Calculated properties

[PET-OMat-S (machine-learned potential)] Ge₂SiSr₃Zn₃ (space group R32): unit cell volume (hexagonal axes, 27 atoms) = 674.0 Å³